formula & space group & method & highest infrared-active longitudinal optical mode frequency [cm-1] \\
\hline
BaSn(AsO4)2 & C2/m & r²SCAN & 950 \\